Simulation summary

formula	symmetry	system	functional	result
Hf3Co2IrGa3	P-62m	-	DFT-r2SCAN	cobalt electric field gradient (Vzz) 8.44 ×10²¹ V/m²; ηQ(Co) 0.00
zinc-blende indium phosphide	No. 216	oxygen–phosphorus complex (O_P–P_In)	DFT-HSE06	(3+/+) charge transition level above the VBM 0.21 eV; (3+/+) charge transition level below the CBM 1.14 eV
SiPN3	No. 4	-	DFT-r2SCAN	DOS effective mass of electrons mde 2.42 m_e; hole density-of-states effective mass 3.49 m_e; minimum interband spacing to the next-higher band over near-edge electron states 0.00 eV; smallest principal value of the conduction-band effective mass tensor 0.31 m_e; heaviest principal electron mass 2.53 m_e; magnitude of the exchange splitting of the conduction band edge 0.00 eV
In2Al3N4Sb	No. 160	-	DFT (LDA)	density of states within about 0.2 eV of the Fermi energy 0.108 states/eV per atom